Simulation summary

[DFT (r2SCAN)] orthorhombic HfZr2Ir3 (space group Immm): electronic density of states at the Fermi level N(E_F) = 0.30 per eV per atom
[DFT (r2SCAN)] Sr8Mg2Ag (space group C2/m): electronic density of states at the Fermi level N(E_F) = 1.19 per eV per atom
[DFT (r2SCAN)] trigonal TiMnPt2Ga2 (space group P-3m1): electronic density of states at the Fermi level N(E_F) = 0.40 per eV per atom
[DFT (r2SCAN)] La2AgSi3 (space group Imm2): electronic density of states at the Fermi level N(E_F) = 0.49 per eV per atom
[DFT (r2SCAN)] tetragonal Sr2Cu3GaSn4 (space group P-4m2): electronic density of states at the Fermi level N(E_F) = 0.37 per eV per atom
[DFT (r2SCAN)] Sr2PdZn2P3 (space group P63/mmc): electronic density of states at the Fermi level N(E_F) = 0.14 per eV per atom
[DFT (r2SCAN)] monoclinic Sc4ZrRh (space group C2/m): electronic density of states at the Fermi level N(E_F) = 0.84 per eV per atom
[DFT (r2SCAN)] Pd9Au2Zn (space group P4/mmm): electronic density of states at the Fermi level N(E_F) = 1.09 per eV per atom
[r2SCAN+rVV10] Ag3SnSe2S2 (space group C2): electronic density of states at the Fermi level N(E_F) = 0.70 per eV per atom
[r2SCAN+rVV10] orthorhombic La4IrTe3 (space group Cmmm): electronic density of states at the Fermi level N(E_F) = 0.78 per eV per atom
[DFT (r2SCAN)] Mg6ZnIn2 (space group P-62m): electronic density of states at the Fermi level N(E_F) = 0.40 per eV per atom
[DFT (r2SCAN)] rhombohedral Mg4Pt2Zn (space group R-3m): electronic density of states at the Fermi level N(E_F) = 0.35 per eV per atom
[r2SCAN+rVV10] Cu2GeTe4 (space group I-42m): electronic density of states at the Fermi level N(E_F) = 0.56 per eV per atom
[DFT (r2SCAN)] trigonal CeMg2Rh3 (space group P-3m1): electronic density of states at the Fermi level N(E_F) = 0.34 per eV per atom
[DFT (r2SCAN)] trigonal Mn2Ni4Zn3 (space group P-3m1): electronic density of states at the Fermi level N(E_F) = 0.37 per eV per atom
[DFT (r2SCAN)] orthorhombic VCoNi14 (space group Amm2): electronic density of states at the Fermi level N(E_F) = 1.13 per eV per atom
[DFT (r2SCAN)] orthorhombic Mg3Pd3Zn2 (space group Immm): electronic density of states at the Fermi level N(E_F) = 0.24 per eV per atom
[DFT (r2SCAN)] orthorhombic Mn3CoRu2As3 (space group Amm2): electronic density of states at the Fermi level N(E_F) = 0.38 per eV per atom
[DFT (r2SCAN)] Ca3Ag2Ge3 (space group Cmcm): electronic density of states at the Fermi level N(E_F) = 0.37 per eV per atom
[DFT (r2SCAN)] orthorhombic LaIrGa (space group Pnma): electronic density of states at the Fermi level N(E_F) = 0.62 per eV per atom
[DFT (r2SCAN)] orthorhombic CaMg5Ag6 (space group Immm): electronic density of states at the Fermi level N(E_F) = 0.29 per eV per atom
[DFT (r2SCAN)] tetragonal W2Rh9Cu (space group P4/mmm): electronic density of states at the Fermi level N(E_F) = 0.60 per eV per atom
[r2SCAN+rVV10] orthorhombic La5GeBi2 (space group Pbam): electronic density of states at the Fermi level N(E_F) = 0.91 per eV per atom
[DFT (r2SCAN)] orthorhombic LaAuSi2 (space group Cmcm): electronic density of states at the Fermi level N(E_F) = 0.28 per eV per atom